Computed values

Mo1 Ta1 Ti1 (space group No. 8); DFT (r2SCAN); energy above hull 34 meV/atom; cohesive energy 6.19 eV/atom; states at Fermi level 1.13 per eV per atom; unenhanced Sommerfeld coefficient 8.01 mJ/(mol K²); density 10.75 g/cm³; formation energy with spin-orbit coupling -0.103 eV/atom
Al1 Co4 Hf1 (space group No. 216); DFT (r2SCAN); energy above hull 89 meV/atom; cohesive energy 5.09 eV/atom; states at Fermi level 1.07 per eV per atom; unenhanced Sommerfeld coefficient 15.18 mJ/(mol K²); density 9.52 g/cm³; formation energy with spin-orbit coupling -0.282 eV/atom
Ag1 Fe2 Y5 (space group No. 140); DFT (r2SCAN); energy above hull 77 meV/atom; cohesive energy 4.11 eV/atom; states at Fermi level 0.73 per eV per atom; unenhanced Sommerfeld coefficient 13.84 mJ/(mol K²); density 5.45 g/cm³
In1 Rh1 Sc1 (space group No. 189); DFT (r2SCAN); energy above hull 68 meV/atom; cohesive energy 4.72 eV/atom; states at Fermi level 0.63 per eV per atom; unenhanced Sommerfeld coefficient 4.47 mJ/(mol K²); density 7.82 g/cm³
TiPd5Sb (space group P4/mmm); DFT (r2SCAN); energy above hull 31 meV/atom; cohesive energy 4.50 eV/atom; states at Fermi level 0.35 per eV per atom; unenhanced Sommerfeld coefficient 5.81 mJ/(mol K²); density 9.95 g/cm³; formation energy with spin-orbit coupling -0.532 eV/atom
Te1 Zr7 (space group No. 225); DFT (r2SCAN); energy above hull 108 meV/atom; cohesive energy 5.44 eV/atom; states at Fermi level 0.98 per eV per atom; unenhanced Sommerfeld coefficient 18.48 mJ/(mol K²); density 7.03 g/cm³; formation energy with spin-orbit coupling -0.178 eV/atom
Pd5 Pt1 Se12 (space group No. 12); r2SCAN+rVV10; energy above hull 16 meV/atom; cohesive energy 3.70 eV/atom; states at Fermi level 0.29 per eV per atom; unenhanced Sommerfeld coefficient 12.2 mJ/(mol K²); density 7.31 g/cm³; formation energy with spin-orbit coupling -0.323 eV/atom
Nb5 Si4 (space group No. 92); DFT (r2SCAN); energy above hull 44 meV/atom; cohesive energy 6.29 eV/atom; states at Fermi level 0.58 per eV per atom; unenhanced Sommerfeld coefficient 12.42 mJ/(mol K²); density 6.74 g/cm³
Ca5 Fe1 Mn7 O24 Sr3 (space group No. 8); r2SCAN+U; energy above hull 43 meV/atom; states at Fermi level 0.05 per eV per atom; unenhanced Sommerfeld coefficient 4.4 mJ/(mol K²); density 5.01 g/cm³
La6CoPd2 (space group P21/c); DFT (r2SCAN); energy above hull 38 meV/atom; cohesive energy 4.43 eV/atom; states at Fermi level 1.03 per eV per atom; unenhanced Sommerfeld coefficient 21.78 mJ/(mol K²); density 6.69 g/cm³
Ge1 In2 Te4 (space group No. 121); r2SCAN+rVV10; energy above hull 114 meV/atom; cohesive energy 2.98 eV/atom; states at Fermi level 0.03 per eV per atom; unenhanced Sommerfeld coefficient 0.49 mJ/(mol K²); density 5.40 g/cm³; formation energy with spin-orbit coupling -0.209 eV/atom
Mn12 P7 Sc2 (space group No. 174); DFT (r2SCAN); energy above hull 3 meV/atom; cohesive energy 4.10 eV/atom; states at Fermi level 0.46 per eV per atom; unenhanced Sommerfeld coefficient 22.9 mJ/(mol K²); density 5.85 g/cm³